Simulation summary

| compound | space group | theory | result |
|---|---|---|---|
| CaRhAg | Imma | r2SCAN | conventional cell volume (Z = 4) 231.9 Å³; volume per atom 19.33 Å³ |
| hcp Ag | P6₃/mmc, no. 194 | RPBE | volume of the unit cell 37.39 Å³; number of atoms in the cell 2; volume per atom 18.69 Å³ |
| NaLiInGaS₄ | P1, no. 1 | PBEsol | volume of the unit cell 564.8 Å³; number of formula units Z 3 |
| ε-Lu₂S₃ | - | PBEsol | conventional cell volume (hexagonal axes) 693.6 Å³; number of formula units Z 6 |
| CoB | Pnma, no. 62 | HSE06 | unit-cell volume (8 atoms) 59.36 Å³ |
| ordered RbSbS₀.₅Te₀.₅Se | P1, no. 1 | PBEsol | cell volume (8 atoms) 290.8 Å³; volume per atom 36.35 Å³ |
| Nb3Au | Pm-3n | r2SCAN | volume of the conventional unit cell (8 atoms) 142.1 Å³ |
| Y₄SbTe₄ | I4/m, no. 87 | PBEsol | unit-cell volume (18 atoms) 554.2 Å³; volume per atom 30.79 Å³ |
| In₂Ga₂Al₂AsN₅ | C2, no. 5 | r2SCAN | unit cell volume 667.5 Å³; number of atoms in the cell 48 |
| SnCdO₂ | P4/nmm, no. 129 | PBE+D3 | unit cell volume (Z = 2) 135.5 Å³ |
| HfAuIn | F4̄3m, no. 216 | WC | cell volume V 262.1 Å³; number of formula units Z 4 |
| TlSe | I4/mcm, no. 140 | HSE06+D3 | volume of the conventional unit cell 430.9 Å³; number of formula units Z 8; volume per atom 26.93 Å³ |
| rock-salt HfC | Fm-3m | AM05 | cell volume V (8 atoms) 97.25 Å³; volume per atom 12.16 Å³ |
| BaSrSi4O4N4 | P1 | r2SCAN | unit cell volume 374.9 Å³; number of atoms in the cell 28 |
| CaIn₂GeN₄ | I4̄2m, no. 121 | r2SCAN | cell volume V 232.2 Å³; number of atoms in the cell 16 |
| Na2AlSi3O8(OH) | P-1 | r2SCAN | conventional cell volume (Z = 2) 397.4 Å³ |
| SrNi₁₂Si₆ | R3̄m, no. 166 | r2SCAN | volume of the conventional unit cell (hexagonal axes) 729.6 Å³; number of atoms in the cell 57 |
| NaZn₄Sb₂As | R3̄m, no. 166 | r2SCAN | unit cell volume (hexagonal axes, 24 atoms) 553.4 Å³; volume per atom 23.06 Å³ |
| Cu2ZnSnSeSTe2 | Cm | r2SCAN | volume of the unit cell 398.5 Å³; number of formula units Z 2 |
| NbAlN2 | P3m1 | rVV10 | volume of the conventional unit cell (4 atoms) 49.55 Å³ |
| cubic perovskite SrTiO₃ | - | SCAN | unit cell volume (5 atoms) 59.60 Å³ |
| Li₂BrI | R3m, no. 160 | PBE | cell volume (hexagonal axes) 353.0 Å³; number of formula units Z 3 |
| Cs₂CuCrS₄ | Fddd, no. 70 | r2SCAN | cell volume V 1869 Å³; number of atoms in the cell 64 |
| LaCu2Si2 | I4/mmm | LDA | conventional cell volume 163.2 Å³; number of formula units Z 2; volume per atom 16.32 Å³ |